Q: What does hybrid DFT (HSE06) give for Sr2Au3Ge (R-3m) (+1.5% biaxial strain in the (0001) plane, other dimensions held)?
A: The lowest optical phonon at the zone centre (negative if imaginary) is 26.44 cm⁻¹.

When unstrained BaAl2O4 (P63) is measured, the refractive index is 1.683 (at 589 nm).
Q: What does DFT-PBEsol give for BaAl2O4 (Ama2) (+2% biaxial strain in the (001) plane, other dimensions held)?
A: The lowest optical phonon at the zone centre (negative if imaginary) is 22.61 cm⁻¹, the mean electronic relative permittivity is 3.061 and the long-wavelength refractive index (mean over directions) is 1.750.